Calculated properties

When Pd4Ag4Au [I4/mmm] is calculated with r²SCAN, the energy above hull is 9 meV/atom, the cohesive energy is 3.56 eV/atom, the states at Fermi level is 0.34 per eV per atom, the unenhanced Sommerfeld coefficient is 7.29 mJ/(mol K²), the density is 12.03 g/cm³ and the formation energy with spin-orbit coupling is -0.087 eV/atom.

When BaSrCa2Cu [P4/mmm] is calculated with r²SCAN, the energy above hull is 64 meV/atom, the cohesive energy is 2.37 eV/atom, the states at Fermi level is 0.72 per eV per atom, the unenhanced Sommerfeld coefficient is 8.45 mJ/(mol K²) and the density is 2.87 g/cm³.

When tetragonal La2PtCu4Ge3 (lanthanum platinum copper germanide) [P-4m2, #115] is calculated with r²SCAN, the energy above hull is 84 meV/atom, the cohesive energy is 4.65 eV/atom, the states at Fermi level is 0.40 per eV per atom, the unenhanced Sommerfeld coefficient is 9.4 mJ/(mol K²), the density is 8.68 g/cm³ and the formation energy with spin-orbit coupling is -0.572 eV/atom.

We ran r²SCAN on monoclinic Y6PtP2S3 [C2/m, #12] and found that its energy above hull is 49 meV/atom, its cohesive energy is 5.82 eV/atom, its states at Fermi level is 0.47 per eV per atom, its unenhanced Sommerfeld coefficient is 13.4 mJ/(mol K²), its density is 5.48 g/cm³ and its formation energy with spin-orbit coupling is -1.985 eV/atom.